| formula | symmetry | functional | result |
|---|---|---|---|
| V₂W₂O₁₁ | C2/m | r²SCAN+U | shear modulus 59 GPa; Young's modulus 151 GPa |
| Ni2CuAuZn4 | R-3m | DFT (r2SCAN) | shear modulus 31.1 GPa; Young's modulus 87.4 GPa; Poisson ratio 0.40; density 10.4 g/cm³; hydrostatic bulk modulus 152 GPa; universal anisotropy index 25 |